compound  symmetry  case  functional  Ir Mössbauer isomer shift with respect to iridium metal [mm/s]
Hf3Ir3GaGe2  P-62m  193Ir Mössbauer spectrum  r2SCAN meta-GGA  -0.07
IrPd4Al5  P4/mmm  193Ir Mössbauer spectrum  r2SCAN meta-GGA  -0.40
Zr$_{2}$IrPd  Amm2  Ir-193 Mossbauer data  r2SCAN meta-GGA  1.87
TiRhIr$_{6}$  Fm-3m  Ir-193 Mossbauer data  r2SCAN meta-GGA  0.44
MoNi$_{2}$Ir  Pnma  Ir-193 Mossbauer data  r2SCAN meta-GGA  1.26
U$_{2}$IrC$_{2}$  I4/mmm  Ir-193 Mossbauer data  r2SCAN meta-GGA  1.50
Mg$_{17}$IrZn$_{11}$  Cm  Ir-193 Mossbauer data  r2SCAN meta-GGA  0.09
Sc$_{3}$Ir$_{2}$Si$_{4}$  C2/m  Ir-193 Mossbauer data  r2SCAN meta-GGA  0.28